DFT results

[r²SCAN] tetragonal Mo4VNb (P4/mmm): energy above the hull (EAH) = 10 meV/atom, energy of cohesion = 5.72 eV per atom, electronic density of states at the Fermi level N(E_F) = 0.46 per eV per atom, γ_band = 6.54 mJ/(mol K²), mass density = 9.38 g/cm³
[r²SCAN+U, quasi-harmonic to first order, at constant pressure, with the electrons' part, if any] tetragonal Ta2TiO6 (P42/mnm): isobaric heat capacity Cp at room temperature from r2SCAN with a Hubbard U correction = 173.7 J/(mol K)
[r²SCAN] orthorhombic ZnCaSi (Pnma): energy above the hull (EAH) = 42 meV/atom, energy of cohesion = 3.23 eV per atom, electronic density of states at the Fermi level N(E_F) = 0.13 per eV per atom, γ_band = 0.90 mJ/(mol K²), mass density = 3.75 g/cm³
[r²SCAN] hexagonal Sn6Co6Ti (P6/mmm): energy above the hull (EAH) = 159 meV/atom, energy of cohesion = 4.00 eV per atom, electronic density of states at the Fermi level N(E_F) = 0.40 per eV per atom, γ_band = 12.3 mJ/(mol K²), mass density = 8.90 g/cm³, spin-orbit-corrected formation energy per atom = 0.046 eV per atom
[r²SCAN] Nd3MnGaS7 (P63): vibrational contribution to the entropy at 50 K = 40 J/(mol K), vibrational contribution to the entropy at 100 K = 124 J/(mol K), vibrational contribution to the entropy at 200 K = 272 J/(mol K), vibrational contribution to the entropy at 298 K = 378 J/(mol K), vibrational contribution to the entropy at 600 K = 578 J/(mol K), vibrational contribution to the entropy at 1000 K = 728 J/(mol K)
[r²SCAN] orthorhombic NiNbB (Cmcm): energy above the hull (EAH) = 27 meV/atom, energy of cohesion = 6.35 eV per atom, electronic density of states at the Fermi level N(E_F) = 0.41 per eV per atom, γ_band = 2.91 mJ/(mol K²), mass density = 8.11 g/cm³
[PBEsol+DMFT] tetragonal MoZr2Si2 (P4/mbm): Sommerfeld constant = 3.875 mJ/(mol K²)
[r²SCAN] tetragonal GaCuSe2 (P-4m2): directionally averaged linear coefficient of thermal expansion (CTE) at room temperature = 8.843 ppm/°C, overall Grueneisen parameter (T = 300 K) = 1.048, heat capacity C_p at room temperature = 95.28 J/(mol K), S at 298.15 K = 144.08 J/(mol K); vs lab value: GaCuSe2 (chalcopyrite, I-42d): linear thermal expansion coefficient = 5 10⁻⁶/K (along c)
[r²SCAN] orthorhombic Sn2CuBa (Cmcm): energy above the hull (EAH) = 25 meV/atom, energy of cohesion = 3.61 eV per atom, electronic density of states at the Fermi level N(E_F) = 0.44 per eV per atom, γ_band = 4.16 mJ/(mol K²), mass density = 6.64 g/cm³, spin-orbit-corrected formation energy per atom = -0.498 eV per atom
[r²SCAN] Zr2Se (P63/mmc): energy above the hull (EAH) = 41 meV/atom, energy of cohesion = 5.65 eV per atom, electronic density of states at the Fermi level N(E_F) = 0.47 per eV per atom, γ_band = 3.30 mJ/(mol K²), mass density = 6.60 g/cm³
[harmonic phonons (r²SCAN+U, with PBEsol+U's Born charges)] rhombohedral CrZnF6 (R-3): high-to-low edge ratio of the lowest vibrational band gap in r2SCAN with a Hubbard U correction (1 if no gap exists) = 1.03, zero-point energy (r2SCAN+U) = 55.7 meV/atom, vibrational entropy at 298 K (r2SCAN+U) = 183.2 J/(mol K), harmonic lattice specific heat at T = 298 K at the r²SCAN+U level = 164.0 J/(mol K)
[r²SCAN+U] triclinic U2CsO6 (P-1): energy above the hull (EAH) = 0.0 meV/atom, electronic density of states at the Fermi level N(E_F) = 0.16 per eV per atom, γ_band = 3.33 mJ/(mol K²), mass density = 7.02 g/cm³; vs lab value: U2CsO6 (α, rhombohedral): density = 7.16 g/cm³ (directly measured density)